First-principles data

Crystal	Space group	Case	Functional	Surface energy [J/m2]
triclinic Cu5Ba10O17	P-1	(001) surface plane, half a plane of Cu termination above O and BaO	r2SCAN	0.9